Computed values

With r²SCAN+U, we obtain for tetragonal NiAlTeO6 (P42nm) a cell volume V (Z = 2) of 178.7 Å³.
With DFT-r2SCAN, we obtain for orthorhombic Tl2OsSbO6 (Imm2) a unit-cell volume of 579.2 Å³, a number of formula units Z of 4 and a volume per atom of 14.48 Å³.
Calculations on tetragonal CsCaBrCl2 (P4/mbm) with DFT-PBEsol yield a volume of the unit cell of 320.0 Å³, a number of atoms in the cell of 10 and a volume per atom of 32.00 Å³.
Calculations on hexagonal Ga6IrTeSe (P-62c) with DFT-PBEsol yield a cell volume V of 353.7 Å³ and a number of formula units Z of 2.
Calculations on rhombohedral CuSiBiS (R3m) with LAK yield a volume of the conventional unit cell (hexagonal axes) of 296.6 Å³, a number of atoms in the cell of 12 and a volume per atom of 24.72 Å³.
With GFN1-xTB (tight binding), we obtain for tetragonal SnSi5 (I-4m2) a volume of the conventional unit cell (Z = 2) of 280.7 Å³.
Calculations on monoclinic Al5GaPAs2Sb3 (Cm) with DFT-HSE06 yield a unit-cell volume of 610.8 Å³ and a number of atoms in the cell of 24.
With SevenNet-0 (machine-learned potential), we obtain for tetragonal ordered YTe0.5Se1.5 (P-4m2) a cell volume (6 atoms) of 150.1 Å³.
Calculations on hexagonal monostrontium ruthenate (P63mc) with MACE-MPA-0 (machine-learned potential) yield a conventional cell volume of 140.9 Å³ and a number of formula units Z of 2.
With DFT-r2SCAN, we obtain for orthorhombic V4P2N (Pbam) a volume of the unit cell (Z = 2) of 165.1 Å³.
Calculations on GeW2O6 (C2/c) with DFT-r2SCAN yield a cell volume V of 442.8 Å³ and a number of atoms in the cell of 36.
Calculations on orthorhombic bismuth oxide iodate (Pca21) with BEEF-vdW yield a volume of the unit cell of 384.2 Å³ and a number of atoms in the cell of 24.
Calculations on rutile ferrous fluoride with DFT-r2SCAN yield a conventional cell volume (Z = 2) of 72.06 Å³ and a volume per atom of 12.01 Å³.
With r²SCAN-L, we obtain for cubic YbAg2 (Fd-3m) a volume of the conventional unit cell (Z = 8) of 519.4 Å³ and a volume per atom of 21.64 Å³.
Calculations on orthorhombic indium orthotantalate (Cmmm) with DFT-r2SCAN yield a unit-cell volume of 148.3 Å³ and a number of formula units Z of 2.
With SCAN, we obtain for cubic ordered Sr0.5Ca0.5HfO3 (Fm-3m) a unit cell volume of 541.6 Å³, a number of atoms in the cell of 40 and a volume per atom of 13.54 Å³.